Computed values

rVV10 predicts that RhPdIn₂ in Pm3̄m has a cell volume V of 285.5 Å³ and a number of formula units Z of 4.
DFT (LDA) predicts that IrB in P4/nmm has a volume of the conventional unit cell (Z = 2) of 41.50 Å³.
optB88-vdW gives MgPtPd₂ in P4/mmm a cell volume V of 62.90 Å³ and a number of formula units Z of 1.
DFT-PBEsol gives PdAg₅ in P2/m a unit cell volume of 97.36 Å³ and a number of formula units Z of 1.
PBE0 gives Tl₂BiP₂S₇ in C2/c a cell volume (Z = 8) of 2648 Å³.
DFT-HSE06 predicts that TiRhP in Pnma has a unit cell volume of 161.4 Å³, a number of atoms in the cell of 12 and a volume per atom of 13.45 Å³.
DFT-r2SCAN gives Ir2MnGa in Fm-3m a volume of the unit cell (Z = 4) of 221.8 Å³ and a volume per atom of 13.86 Å³.
DFT-r2SCAN gives SrTa2Si4O14 in Amm2 a unit cell volume (Z = 4) of 1303 Å³ and a volume per atom of 15.51 Å³.